First-principles data

r2SCAN+U gives CoCrSbO₆ (P4₂nm) a highest phonon frequency of 788 cm-1, a mean phonon frequency of 428 cm-1, a Debye temperature of the mean phonon frequency of 820 K, a widest phonon gap of 34 cm-1, a zero point energy of 79.5 meV/atom and an isochoric specific heat at 298 K of 0.478 J/(g K).
DFT-r2SCAN gives CrNi₁₂Zn₃ (P4/mmm) a states at the Fermi level per eV per atom of its element (Cr 3d) of 1.09, a states at the Fermi level per eV per atom of its element (Ni 3d) of 0.80 and a states at the Fermi level per eV per atom of its element (Zn 3d) of 0.020.
DFT-r2SCAN predicts that Hf₃Ni₂IrGa₃ (P6̄2m) has an interband ε2 (0.5 eV) of 30, an interband ε2 (0.75 eV) of 28, an interband ε2 (1 eV) of 20, an interband ε2 (1.25 eV) of 12, an interband ε2 (1.5 eV) of 19 and an interband ε2 (2 eV) of 19.
DFT-r2SCAN gives La(SO₄)Cl (P2₁/c) a bulk over shear modulus of 2.16, a longitudinal sound speed of 4.60 km/s, a transverse sound speed of 2.46 km/s, a mean sound speed of 2.75 km/s, a Debye temperature of 327 K and a minimum lattice thermal conductivity of 0.85 W/(m K).
DFT-r2SCAN predicts that ScIr₆Ga₅ (Immm) has a field gradient Vzz (Sc) of -0.27 ×10²¹ V/m², a field gradient's asymmetry (Sc) of 0.54, a quadrupole coupling size (Sc) of 1.41 MHz and a highest NQR line (Sc) of 0.293 MHz.
BSE on r2SCAN gives matlockite (PbClF) a linear dichroism of the F K edge of 0.26 Mb and a depth of the F K edge's first peak under the conduction band by the Bethe-Salpeter equation of -0.1 eV.
DFT-r2SCAN gives LaBiAl2O6 (Imm2) a strongest infrared line of 414 cm-1, a strongest infrared line's intensity of 1876 km/mol, a total infrared intensity of 9924 km/mol and a highest polar longitudinal frequency of 769 cm-1.
r2SCAN+SOC predicts that Rh2AgIn (P4/mmm) has a volume of 16.0 Å³ per atom.